Computed values

1. tetragonal Ti2RuNiBi2 in #122: LC-ωPBE conventional cell volume 438.8 Å³, number of formula units Z 4
2. triclinic Ga2AlSbTe6 in #1: r2SCAN+rVV10 conventional cell volume 649.6 Å³, number of formula units Z 2
3. tetragonal ZrSnO4 in #88: r2SCAN+rVV10 conventional cell volume (24 atoms) 272.9 Å³
4. Mg2Si in Fm-3m: r²SCAN conventional cell volume 254.5 Å³, number of formula units Z 4
5. tetragonal ScNi2Si2 in #139: r²SCAN conventional cell volume 137.1 Å³, number of formula units Z 2
6. Cu2ZnSnS4 in P-42c: r²SCAN conventional cell volume (Z = 2) 317.0 Å³
7. monoclinic GaNbO2 in #6: r²SCAN conventional cell volume 1180 Å³, number of atoms in the cell 80
8. monoclinic Pd5Ag2Si3 in #11: r²SCAN conventional cell volume 594.4 Å³, number of atoms in the cell 40, volume per atom 14.86 Å³